Computed values

r2SCAN+U run on V4O3F9 (space group P1) finished: electron band mass = 9.00 m₀
r2SCAN meta-GGA run on YbAu2 (space group I4/mmm) finished: absorptive part of the interband relative permittivity at 3 eV = 7.3, absorptive part of the interband relative permittivity at 5 eV = 7.5
HSE06 hybrid DFT run on baddeleyite-type HfO2, yttrium–titanium defect pair (Y_Hf–Ti_Hf) (remark: the host may rearrange around Ti_Hf–Y_Hf(+1); the host may rearrange around Y_Hf(+1)) finished: binding energy of the complex for Fermi level at the host's own trapped hole's level (positive = bound) = 0.18 eV
HSE06 hybrid DFT run on Yb2Te4O11 (space group C2/c) finished: calculated band gap E_g = 3.9 eV
DFT (PBEsol) run on B2 FeSi, +2% biaxial strain in the (111) plane finished: DOS within ~0.2 eV of E_F = 0.315 states/eV per atom, elastic strain energy = 9.830 meV/atom, mean biaxial stress (tension positive) = 7.734 GPa
r2SCAN meta-GGA run on SrCu4Sn2 (space group I4/mcm), dilute-limit Zn incorporation (remark: it replaces Cu; with a chemical potential of 0.0 eV for the replaced atom) finished: E_sol relative to the pure solute element = 0.02 eV
r2SCAN+U+rVV10 run on Ni2CoCl6 (space group C2/m) finished: nearest-neighbour bond length d(Ni–Cl) = 2.40 Å, nearest-neighbour bond length d(Co–Cl) = 2.43 Å
r2SCAN meta-GGA run on GaPaV2O8 (space group Cmmm) finished: energy above the ground-state hull = 105 meV/atom, cohesive energy E_c = 6.21 eV per atom, density ρ = 6.57 g/cm^3, SOC-corrected formation energy = -2.781 eV per atom
r2SCAN+rVV10 run on amorphous SiBN:H (10 at.% Si, 57 at.% B, 19 at.% N and 14 at.% H, mass density 2.378 g cm⁻³) (remark: a learned potential made the glass) finished: Young's modulus of elasticity = 244.285 GPa, mean coordination number = 4.626, mean nearest-neighbour bond distance = 1.739 Å, energy of formation from the elements = -0.224 eV per atom, scalar pressure = 3.370 GPa
rev-vdW-DF2 run on NbIr4Al5 (space group P4/mmm) finished: DOS within ~0.2 eV of E_F = 0.249 states/eV per atom
r2SCAN+rVV10 run on RhSCl (space group P3m1) finished: energy spacing of the two uppermost valence bands = 0.91 eV
r2SCAN shifted to the HSE06 gap run on AuCrGeSe3 (space group Cmcm) finished: calculated absorption onset energy minus bandgap = 0.34 eV, direct-transition absorption onset at α = 10 × 10⁴ cm⁻¹ = 1.57 eV, direct absorption coefficient at 589 nm = 29 per μm, ideal solar cell efficiency η (thickness L = 0.5 μm, direct absorption) = 20.8 %